Au5Zn4 (Immm, No. 71) was studied in r²SCAN, where its average QTAIM atomic volume of Au equals 19.4 Å3 and its average QTAIM atomic volume of Zn equals 11.7 Å3.
Within r²SCAN, MgV4S8 (R-3m, No. 166) is found to have an average QTAIM atomic volume of Mg of 5.7 Å3, an average QTAIM atomic volume of V of 9.0 Å3 and an average QTAIM atomic volume of S of 24.8 Å3.
Within r²SCAN, Sc4CoZn (F-43m, No. 216) is found to have an average QTAIM atomic volume of Sc of 14.5 Å3, an average QTAIM atomic volume of Co of 29.1 Å3 and an average QTAIM atomic volume of Zn of 26.4 Å3.
Within r²SCAN+rVV10, C4H14ClErO9 (C2/c, No. 15) is found to have an average QTAIM atomic volume of Er of 12.0 Å3, an average QTAIM atomic volume of H of 3.2 Å3, an average QTAIM atomic volume of C of 6.6 Å3, an average QTAIM atomic volume of O of 16.5 Å3 and an average QTAIM atomic volume of Cl of 32.0 Å3.
Ni4ZnAl3 (P4/mmm) was studied in r²SCAN, where its average QTAIM atomic volume of Ni equals 16.3 Å3, its average QTAIM atomic volume of Zn equals 11.4 Å3 and its average QTAIM atomic volume of Al equals 5.7 Å3.
Y2Rh4Sn3 (Cmce, No. 64) was studied in r²SCAN, where its average QTAIM atomic volume of Y equals 15.7 Å3, its average QTAIM atomic volume of Rh equals 21.3 Å3 and its average QTAIM atomic volume of Sn equals 19.5 Å3.
Within r²SCAN, YPdF6 (P-1, No. 2) is found to have an average QTAIM atomic volume of Y of 12.6 Å3, an average QTAIM atomic volume of Pd of 12.2 Å3 and an average QTAIM atomic volume of F of 15.6 Å3.
Ca3Ir(CN)3 (P63/m) was studied in r²SCAN, where its average QTAIM atomic volume of Ca equals 13.5 Å3, its average QTAIM atomic volume of Ir equals 30.9 Å3, its average QTAIM atomic volume of C equals 10.8 Å3 and its average QTAIM atomic volume of N equals 18.9 Å3.
RbHf2Cl9 (P2/c) was studied in r²SCAN+rVV10, where its average QTAIM atomic volume of Rb equals 29.0 Å3, its average QTAIM atomic volume of Hf equals 11.6 Å3 and its average QTAIM atomic volume of Cl equals 30.8 Å3.
Within r²SCAN, Gd6Co2Al (Immm) is found to have an average QTAIM atomic volume of Gd of 24.3 Å3, an average QTAIM atomic volume of Co of 24.6 Å3 and an average QTAIM atomic volume of Al of 36.7 Å3.
MnRuPtZn (F-43m, No. 216) was studied in r²SCAN, where its average QTAIM atomic volume of Mn equals 9.8 Å3, its average QTAIM atomic volume of Ru equals 16.2 Å3, its average QTAIM atomic volume of Pt equals 18.9 Å3 and its average QTAIM atomic volume of Zn equals 10.3 Å3.
Within r²SCAN, Sc2Zr3TaN6 (C2/m) is found to have an average QTAIM atomic volume of Sc of 8.6 Å3, an average QTAIM atomic volume of Zr of 11.4 Å3, an average QTAIM atomic volume of Ta of 11.5 Å3 and an average QTAIM atomic volume of N of 12.5 Å3.
Ta2MnAl3 (P63/mmc, No. 194) was studied in r²SCAN, where its average QTAIM atomic volume of Ta equals 18.2 Å3, its average QTAIM atomic volume of Mn equals 18.6 Å3 and its average QTAIM atomic volume of Al equals 11.4 Å3.
Within r²SCAN, Sr3Ga4Al2 (C2/m, No. 12) is found to have an average QTAIM atomic volume of Sr of 20.3 Å3, an average QTAIM atomic volume of Ga of 31.3 Å3 and an average QTAIM atomic volume of Al of 19.1 Å3.
MnRhPdGe (I-4m2, No. 119) was studied in r²SCAN, where its average QTAIM atomic volume of Mn equals 10.3 Å3, its average QTAIM atomic volume of Rh equals 16.8 Å3, its average QTAIM atomic volume of Pd equals 16.1 Å3 and its average QTAIM atomic volume of Ge equals 13.8 Å3.
Pd4In3Ga (R3, No. 146) was studied in r²SCAN, where its average QTAIM atomic volume of Pd equals 18.4 Å3, its average QTAIM atomic volume of In equals 16.5 Å3 and its average QTAIM atomic volume of Ga equals 14.0 Å3.
Within r²SCAN, ScNbMn4 (R3m) is found to have an average QTAIM atomic volume of Sc of 11.1 Å3, an average QTAIM atomic volume of Nb of 19.2 Å3 and an average QTAIM atomic volume of Mn of 15.9 Å3.
HgGaBr (P3m1, No. 156) was studied in r²SCAN+rVV10, where its average QTAIM atomic volume of Hg equals 31.6 Å3, its average QTAIM atomic volume of Ga equals 20.1 Å3 and its average QTAIM atomic volume of Br equals 33.1 Å3.
MgPdZn (Imma, No. 74) was studied in r²SCAN, where its average QTAIM atomic volume of Mg equals 6.6 Å3, its average QTAIM atomic volume of Pd equals 25.4 Å3 and its average QTAIM atomic volume of Zn equals 16.4 Å3.
Ho2InGe2 (P4/mbm, No. 127) was studied in r²SCAN, where its average QTAIM atomic volume of Ho equals 17.5 Å3, its average QTAIM atomic volume of In equals 26.6 Å3 and its average QTAIM atomic volume of Ge equals 24.9 Å3.
Within r²SCAN, Mg7Ag2In (P3m1, No. 156) is found to have an average QTAIM atomic volume of Mg of 9.1 Å3, an average QTAIM atomic volume of Ag of 52.8 Å3 and an average QTAIM atomic volume of In of 54.9 Å3.
NiCd (Fd-3m, No. 227) was studied in r²SCAN, where its average QTAIM atomic volume of Ni equals 12.3 Å3 and its average QTAIM atomic volume of Cd equals 18.2 Å3.
Within r²SCAN, NdFe4Al8 (I4/mmm, No. 139) is found to have an average QTAIM atomic volume of Nd of 18.7 Å3, an average QTAIM atomic volume of Fe of 19.3 Å3 and an average QTAIM atomic volume of Al of 12.3 Å3.
Within r²SCAN, ScMgZr2 (P4mm, No. 99) is found to have an average QTAIM atomic volume of Sc of 16.5 Å3, an average QTAIM atomic volume of Mg of 17.2 Å3 and an average QTAIM atomic volume of Zr of 29.8 Å3.
Zr5AgIn3 (P63/mcm, No. 193) was studied in r²SCAN, where its average QTAIM atomic volume of Zr equals 18.2 Å3, its average QTAIM atomic volume of Ag equals 22.6 Å3 and its average QTAIM atomic volume of In equals 27.9 Å3.
LaBi2O4Br (P4/mmm, No. 123) was studied in r²SCAN, where its average QTAIM atomic volume of La equals 17.6 Å3, its average QTAIM atomic volume of Bi equals 20.7 Å3, its average QTAIM atomic volume of O equals 13.9 Å3 and its average QTAIM atomic volume of Br equals 34.0 Å3.
Within r²SCAN, Pd8GaSn2 (Immm) is found to have an average QTAIM atomic volume of Pd of 16.9 Å3, an average QTAIM atomic volume of Ga of 11.7 Å3 and an average QTAIM atomic volume of Sn of 15.7 Å3.
Within r²SCAN+U, NaPuSn2Cl8 (P-1, No. 2) is found to have an average QTAIM atomic volume of Na of 10.0 Å3, an average QTAIM atomic volume of Pu of 21.0 Å3, an average QTAIM atomic volume of Sn of 24.2 Å3 and an average QTAIM atomic volume of Cl of 34.4 Å3.
Within r²SCAN, TaPd5Al2 (I4/mmm, No. 139) is found to have an average QTAIM atomic volume of Ta of 13.5 Å3, an average QTAIM atomic volume of Pd of 18.1 Å3 and an average QTAIM atomic volume of Al of 6.7 Å3.
Ca3AuSi2 (P21/c, No. 14) was studied in r²SCAN, where its average QTAIM atomic volume of Ca equals 15.6 Å3, its average QTAIM atomic volume of Au equals 38.8 Å3 and its average QTAIM atomic volume of Si equals 32.8 Å3.
C6H9IO4 (P212121) was studied in r²SCAN+rVV10, where its average QTAIM atomic volume of C equals 6.5 Å3, its average QTAIM atomic volume of H equals 5.1 Å3, its average QTAIM atomic volume of O equals 14.2 Å3 and its average QTAIM atomic volume of I equals 42.7 Å3.
Sc3ZrP4 (Cmmm, No. 65) was studied in r²SCAN, where its average QTAIM atomic volume of Sc equals 10.5 Å3, its average QTAIM atomic volume of Zr equals 13.4 Å3 and its average QTAIM atomic volume of P equals 26.1 Å3.